DFT results

Compound, Space group, Functional, Elastic stiffness constant C44 [GPa], Poisson's ratio (Hill), Isotropic aggregate V_P [km/s], v_t (polycrystal) [km/s], Θ_D (elastic) [K]
MgPt2Al, P4/mmm, MACE-MPA-0 (machine-learned potential), 75.58, 0.302, 4.302, 2.290, 307.5
NaTaO2, P63/mmc, SevenNet-0+D3(BJ) (machine-learned potential), 96.81, 0.300, 5.564, 2.975, 447.5
Bi1 Cd2 Ga1 O6, R3, PBEsol, 56.18, 0.319, 5.273, 2.719, 393.4
Ag8 Al1, I4/mmm, EAM (force field), 44.63, 0.364, 3.804, 1.758, 229.3